r2SCAN meta-GGA predicts that Sr3Ga2Ge2 [Immm] has a real permittivity ε′ at 633 nm of 11 and an absorptive part ε2 of the complex permittivity for 633 nm light of 14.